DFT results

Fe4Sb2O9 in P321 by r²SCAN+U → volume of the unit cell 210.9 Å³, number of formula units Z 1
AlScN2 in Cm by PET-OMAD-S (machine-learned potential) → volume of the unit cell (24 atoms) 289.6 Å³
PtZn2In in I-4m2 by LDA → volume of the unit cell 120.8 Å³, number of atoms in the cell 8
GaScO3 in R3c by PBE → volume of the unit cell (hexagonal axes) 331.3 Å³, number of atoms in the cell 30, volume per atom 11.04 Å³
MoTiB4 in P6/mmm by r2SCAN → volume of the unit cell 51.48 Å³, number of formula units Z 1
AlInN2 in P3m1 by PBEsol → volume of the unit cell 51.61 Å³, number of atoms in the cell 4
SnInCu in P42/mmc by WC → volume of the unit cell (Z = 2) 129.2 Å³, volume per atom 21.53 Å³
Ru2Ba2AsPF2 in Imma by r2SCAN → volume of the unit cell (Z = 4) 641.6 Å³
Al2Ta in P4/mmm by PBEsol → volume of the unit cell 62.55 Å³, number of atoms in the cell 3
cubic SRO in Pm-3m by r2SCAN → volume of the unit cell (Z = 1) 61.74 Å³
CsCl-type AuY by PBE → volume of the unit cell 45.61 Å³, number of atoms in the cell 2, volume per atom 22.81 Å³
Ge5SSe2Te2 in R-3m by r2SCAN → volume of the unit cell (hexagonal axes) 699.9 Å³, number of formula units Z 3
C15 Pt2Pu by PET-OMat-S (machine-learned potential) → volume of the unit cell (Z = 8) 457.6 Å³
Nb2TiSnS8 in P3m1 by r²SCAN+D3(BJ)-ATM → volume of the unit cell 245.2 Å³, number of formula units Z 1
RuWV2Ta2 in P4mm by r²SCAN+SOC → volume of the unit cell 91.40 Å³, number of formula units Z 1, volume per atom 15.23 Å³
TaVGe2Si2 in C2 by vdW-DF-cx → volume of the unit cell 176.1 Å³, number of atoms in the cell 12, volume per atom 14.68 Å³
γ-titanium aluminide by rMS-RPBEl → volume of the unit cell (Z = 1) 32.67 Å³
Ta8N13 in C2/m by r2SCAN → volume of the unit cell (42 atoms) 538.0 Å³
Mn3N in P6322 by r2SCAN (remark: not the ground state; doubtful) → volume of the unit cell 92.00 Å³, number of formula units Z 2
Ca2MgTe3 in P-3m1 by vdW-DF3-opt2 → volume of the unit cell 178.8 Å³, number of formula units Z 1
NbLuC2 in R-3m by PET-OMat-S (machine-learned potential) → volume of the unit cell (hexagonal axes, Z = 3) 152.8 Å³, volume per atom 12.73 Å³
Ga2Al2N2AsP in Pm by PBE → volume of the unit cell (Z = 1) 132.1 Å³
PdLi2H3 in Immm by r2SCAN → volume of the unit cell 109.4 Å³, number of atoms in the cell 12, volume per atom 9.120 Å³
In2YCsBr6 in R3 by r²SCAN+rVV10 → volume of the unit cell (hexagonal axes, Z = 3) 1139 Å³, volume per atom 37.96 Å³
AlNiRuZr in F-43m by r2SCAN → volume of the unit cell 237.0 Å³, number of atoms in the cell 16, volume per atom 14.82 Å³
Bi2Sr9Te6 in P21/c by r²SCAN+rVV10 → volume of the unit cell 2624 Å³, number of formula units Z 4, volume per atom 38.59 Å³
PdCs2SeS in Imm2 by r²SCAN+rVV10 → volume of the unit cell (Z = 2) 301.2 Å³
Ge5Si2C in Cmm2 by MS-B86bl → volume of the unit cell (Z = 2) 303.5 Å³, volume per atom 18.97 Å³
Hf3TiC4 in Cmmm by r2SCAN → volume of the unit cell 191.0 Å³, number of formula units Z 2
RuMo in Pmma by r2SCAN → volume of the unit cell (4 atoms) 58.25 Å³, volume per atom 14.56 Å³
CdN6 in C2 by r2SCAN → volume of the unit cell 395.2 Å³, number of atoms in the cell 28
Be3CO in R-3 by r2SCAN → volume of the unit cell (hexagonal axes, 30 atoms) 251.7 Å³